* NiCoP4O12 (C2/c, #15): r2SCAN+U energy above hull 0.0 meV/atom, density 3.41 g/cm³
* Li4NiNbO6 (C2): r2SCAN+U energy above hull 39 meV/atom, density 4.28 g/cm³